{"compound": "rhombohedral Hf3CdB4", "space_group": "R-3m, rhombohedral", "method": "r²SCAN", "unit cell volume (hexagonal axes, 24 atoms) [Å³]": 307.2}
{"compound": "tetragonal CsPa2S6", "space_group": "P4/mmm, tetragonal", "method": "r2SCAN+rVV10", "unit cell volume (Z = 1) [Å³]": 287.6, "volume per atom [Å³]": 31.95}